Calculated properties

Bi2MnScO6 (C2/c)
functional: HSE
Young's modulus calculated with HSE06: 147 GPa
G: 60 GPa
K0: 86 GPa
minimum single-crystal shear modulus G_min: 47.7 GPa
minimum of the anisotropic Poisson's ratio: 0.052